First-principles data

Ti6RuTeSe in P-62c by MS-B86bl (remark: doubtful: it includes the strain energy of another functional's geometry) → formation energy -0.5 eV per atom
tetragonal Fe3MnSi8 in P4/mmm by DFT (r2SCAN) → formation energy -0.2 eV per atom
tetragonal PtS by DFT (PBEsol) → formation energy -0.5 eV per atom [observed: formation enthalpy = -20.18 kcal/mol (298 K)]
rhombohedral BiSe6Sr2Ti in R-3 by DFT (PBEsol) → formation energy -1.1 eV per atom